Computed values

r²SCAN predicts that ordered Hf0.5Zr0.5Al2 (F-43m, #216) has a highest phonon energy ħω_max of 61 meV.

r²SCAN predicts that Fe2Co intermetallic (C2/m, #12) has a total magnetic moment per atom of 2.44 μB/atom.

r²SCAN predicts that SbTe3O8 (Ia-3) has a Vzz(Sb) of -2.18 ×10²¹ V/m², an EFG asymmetry parameter η at the Sb site of 0.00, a magnitude of the Sb quadrupole coupling constant of 28.6 MHz, a position of the highest-frequency peak in the antimony NQR spectrum of 8.58 MHz, a Vzz(Te) of -45.3 ×10²¹ V/m² and an EFG asymmetry parameter η at the Te site of 0.56.

MACE-MPA-0 (machine-learned potential) gives Cd3SnSe4 (I-42m) (+2% uniaxial strain along [100], other dimensions held) a min. optical phonon freq. at Γ (imag. as negative) of 32.61 cm^-1.

r2SCAN+U predicts that CaMnRuO6 (P312) (at 300 K) has a frequency at 50% cumulative lattice thermal conductivity of 74 cm^-1 and a frequency at 90% cumulative lattice thermal conductivity of 178 cm^-1.

r²SCAN gives Y6Rh2Al (Immm) an unscreened plasma frequency of 1.66 eV, a Fermi velocity vF (rms) of 1.89 ×10⁵ m/s, a product of electrical resistivity ρ and carrier mean free path λ of 37.1 ×10⁻¹⁶ Ω m², a lowest plasma frequency ωp of 1.46 eV, an ωp,max of 1.99 eV and a ρλ along the most favorable axis of 26.1 ×10⁻¹⁶ Ω m².

As measured, Li2TiF6 (P42/mnm) has a = 4.63 Å (trirutile). r²SCAN predicts that trirutile-type lithium hexafluorotitanate has a lattice parameter a of 4.606 Å, a c of 8.855 Å, a D_calc of 3.107 g cm⁻³, a ⟨dNN⟩ of 1.903 Å, a shortest F–neighbor distance in the first coordination shell of 1.878 Å and a maximum distance from F to its first-shell neighbors of 2.049 Å.

HSE06 predicts that iron nickel silicide (Fe5Ni4Si3) (Imm2, #44) (Imm2 atomic arrangement with 83% mixed pairs) (remark: doubtful: it includes the strain energy of another functional's geometry) has a relative energy taking the Imm2 atomic ordering with 67% unlike-species pairs as zero of 248.4 meV/atom.

r2SCAN+rVV10 predicts that thallium lanthanum cerium sulfide (Tl4La3CeS8) (R-3m, #166) has a m*_DOS (electrons) of 5.3 m0, a conduction band effective density of states Nc at room temperature of 3e+20 per cm³, a separation between the lowest conduction band and the next one of the same spin of 0.01 eV, an absolute energy difference between the majority- and minority-spin conduction band edges of 0.31 eV, a hole DOS mass mdh of 16 m0 and an effective density of states in the valence band at room temperature of 1.5e+21 per cm³.

r²SCAN gives sodium vanadium molybdenum oxide (NaVMoO6) (Cm, #8) a V 3d orbital occupancy per atom of 2.9, a DOS-weighted average of E − E_VBM over occupied V 3d states of -2.72 eV, a Mo 4d orbital occupancy per atom of 3.3, a DOS-weighted average of E − E_VBM over occupied Mo 4d states of -4.12 eV, an O 2p orbital occupancy per atom of 4.7 and a DOS-weighted average of E − E_VBM over occupied O 2p states of -2.14 eV.

r²SCAN predicts that Ti3Mo3Ge2Si (P-62m, #189) has a temperature coefficient of resistance (TCR) at room temperature of 0.37 % per K, an electrical resistivity at 77 K of 15 micro-ohm cm, a 300 K resistivity of a 8 nm line along the most conductive of the three axes of 66 micro-ohm cm, a 300 K current-weighted mean free path of conduction electrons of 1.5 nm, a Drude momentum relaxation time at room temperature of 4.6 fs and an electron thermal conductivity ke at room temperature (WF law) of 6.5 W/m·K.

r2SCAN+rVV10 predicts that Rb2NaLaCl6 (P21/c) has a ΔE(VB1–VB2) of 0.00 eV.

r2SCAN+rVV10 gives Ga2SbAs (Pmn21) a D_calc of 5.50 g cm⁻³, an energy above the convex hull of competing phases of 42 meV/atom and an E_coh of 3.26 eV per atom.

r²SCAN predicts that lanthanum iridium oxide (LaIrO3) (Pnma, #62) has an energy above the convex hull of 75 meV/atom, an E_coh of 6.15 eV per atom, a D_calc of 9.89 g cm⁻³ and a formation energy with SOC of -2.243 eV per atom.

r2SCAN+rVV10 predicts that TaNb2Bi (P4/nmm) has a total magnetic moment per atom of 0.00 μB/atom.

r²SCAN gives NdNiSb2 (P4/nmm) a density of states at the Fermi level of 0.57 per eV per atom.